crystal, symmetry, method, remark, result
CaLaCoNi, Amm2, DFT (LDA), -, volume of the conventional unit cell 159.9 Å³; number of atoms in the cell 8; volume per atom 19.98 Å³
ZrTa2Zn, Pmma, DFT (r2SCAN), -, volume of the conventional unit cell 1456 Å³; number of atoms in the cell 80
Sn2Te5, C2/m, HSEsol, -, volume of the conventional unit cell 428.4 Å³; number of atoms in the cell 14; volume per atom 30.60 Å³
Te2MoO9, Cmmm, MACE-MPA-0 (machine-learned potential), -, volume of the conventional unit cell (24 atoms) 362.8 Å³
Rb5NaSOTe, P4mm, mBEEF, -, volume of the conventional unit cell 385.8 Å³; number of formula units Z 1
CN6O, Pnma, r2SCAN+D3(BJ), "doubtful: the pseudopotential, basis or grid may have caused an error", volume of the conventional unit cell 409.5 Å³; number of formula units Z 4
Ag3BiSe4, Pc, DFT (r2SCAN), -, volume of the conventional unit cell (16 atoms) 450.2 Å³
Cs2LiBS3, Pc, DFT-PBE, -, volume of the conventional unit cell (14 atoms) 525.0 Å³
Sc3S4, Pm-3m, DFT (r2SCAN), -, volume of the conventional unit cell 137.2 Å³; number of atoms in the cell 7
bismuth selenobromide (BiSeBr), P21/m, PBEsol+D3(BJ), -, volume of the conventional unit cell (6 atoms) 177.4 Å³
In4SeS3, Pm, r2SCAN+D3(BJ), -, volume of the conventional unit cell (8 atoms) 218.7 Å³; volume per atom 27.33 Å³
Ni3SnO5, C2/c, r2SCAN+U+rVV10, -, volume of the conventional unit cell (36 atoms) 380.5 Å³
EuPO2N, Cmc21, r2SCAN+rVV10, -, volume of the conventional unit cell 268.6 Å³; number of atoms in the cell 20; volume per atom 13.43 Å³
γ-SeO2, Pmc21, r2SCAN+rVV10, -, volume of the conventional unit cell 333.6 Å³; number of atoms in the cell 24
NbAu4, I4/mmm, DFT (r2SCAN), -, volume of the conventional unit cell 174.9 Å³; number of atoms in the cell 10
VZn5, Cmmm, DFT-PBEsol, -, volume of the conventional unit cell 162.6 Å³; number of atoms in the cell 12
ScTeSe, Cm, r2SCAN+SOC, -, volume of the conventional unit cell 336.4 Å³; number of formula units Z 4
BiTaO4, I41/a, r2SCAN+rVV10, -, volume of the conventional unit cell 316.7 Å³; number of formula units Z 4
YGa2AlN4, Pm, MACE-MPA-0 (machine-learned potential), -, volume of the conventional unit cell (Z = 1) 103.4 Å³
lithium cyanamide (Li2CN2), I4/mmm, DFT-PBEsol, -, volume of the conventional unit cell (Z = 2) 116.3 Å³
MgAuGa5, P4/mmm, DFT (r2SCAN), -, volume of the conventional unit cell 130.1 Å³; number of atoms in the cell 7
Mg2Rh3Si, Cmmm, DFT (r2SCAN), -, volume of the conventional unit cell (Z = 4) 330.2 Å³
HfPdRuGa, F-43m, hybrid DFT (HSE06), -, volume of the conventional unit cell 250.3 Å³; number of formula units Z 4
Ag3Mn3VSe8, R-3m, DFT-PBEsol, -, volume of the conventional unit cell (hexagonal axes) 890.5 Å³; number of atoms in the cell 45